DFT results

Crystal & Space group & Method & Remark & Result \\
\hline
monoclinic aluminum orthotantalate (AlTaO$_4$) & P2/c & GGA-PBEsol & - & conventional cell volume (12 atoms) 120.5 Å³ \\
monoclinic CHLiO$_2$ & C2/c & r²SCAN+rVV10 & - & conventional cell volume (Z = 32) 1856 Å³ \\
orthorhombic In$_2$Sb$_2$PAs$_3$ & Pmm2 & GGA-PBEsol & - & conventional cell volume 183.7 Å³; number of atoms in the cell 8 \\
monoclinic RbAgI$_3$ (rubidium silver iodide) & P2$_1$/c & r²SCAN & - & conventional cell volume 807.0 Å³; number of atoms in the cell 20 \\
Zn7S4Se3 & R3m & GGA-PBEsol & - & conventional cell volume (hexagonal axes) 863.5 Å³; number of atoms in the cell 42 \\
orthorhombic NdCoGa intermetallic & Pnma & r²SCAN & - & conventional cell volume 233.4 Å³; number of formula units Z 4 \\
monoclinic AgTe$_2$I & P2$_1$/c & r²SCAN+rVV10 & - & conventional cell volume (Z = 4) 536.0 Å³ \\
Lu2InGaO6 & P-6m2 & r²SCAN & - & conventional cell volume 128.5 Å³; number of atoms in the cell 10 \\
cubic Rb$_2$NaYCl$_6$ (rubidium sodium yttrium chloride) & Fm$\bar{3}$m & GGA-PBEsol & - & conventional cell volume (Z = 4) 1179 Å³ \\
tetragonal Ca$_2$MgAg$_4$Al$_3$ intermetallic & P$\bar{4}$m2 & HSE & - & conventional cell volume 217.9 Å³; number of atoms in the cell 10 \\
CrB-type YGe & Cmcm & HSE & - & conventional cell volume (Z = 4) 180.9 Å³; volume per atom 22.62 Å³ \\
trigonal Mg$_3$SeS$_2$ & P$\bar{3}$m1 & r²SCAN+rVV10 & - & conventional cell volume 109.9 Å³; number of atoms in the cell 6 \\
monoclinic yttrium orthoniobate (YNbO$_4$) & P2/c & r²SCAN & - & conventional cell volume (Z = 2) 146.6 Å³ \\
B1 barium monosulfide & - & MACE-MPA-0 (machine-learned potential) & - & conventional cell volume 270.0 Å³; number of formula units Z 4 \\
monoclinic YAgSn$_2$S$_4$ (yttrium silver tin sulfide) & P2/m & GGA-PBEsol & - & conventional cell volume 177.7 Å³; number of atoms in the cell 8 \\
orthorhombic Mn$_5$Al$_6$ intermetallic & Immm & HSE12s & doubtful: it relaxed to a cell whose proportions differ from the given one's by over 8% & conventional cell volume 364.5 Å³; number of formula units Z 2 \\
Y4SiPTe2 & P2/m & r²SCAN+rVV10 & - & conventional cell volume (Z = 1) 211.5 Å³ \\
A-type yttrium sesquioxide & P$\bar{3}$m1 & r²SCAN & - & conventional cell volume 67.65 Å³; number of atoms in the cell 5; volume per atom 13.53 Å³ \\
Ti2CoZn & P4/mmm & r²SCAN+rVV10 & - & conventional cell volume 55.57 Å³; number of atoms in the cell 4 \\
monoclinic Mg$_2$Pb$_2$S$_2$TeSe & Pm & PET-OMat-S (machine-learned potential) & - & conventional cell volume 257.7 Å³; number of formula units Z 1 \\
rhombohedral K$_2$PbS$_2$O$_8$ & R$\bar{3}$m & r²SCAN & - & conventional cell volume (hexagonal axes) 544.7 Å³; number of formula units Z 3 \\
tetragonal Cs$_2$PtF$_4$Cl$_2$ & I4/mmm & r²SCAN-L & - & conventional cell volume (18 atoms) 403.1 Å³ \\
orthorhombic TiV$_3$C$_4$ (titanium vanadium carbide) & Pmm2 & r²SCAN+rVV10 & - & conventional cell volume 93.27 Å³; number of atoms in the cell 8 \\
LiZnSbO4 & I-4 & HSE & - & conventional cell volume (Z = 2) 198.2 Å³ \\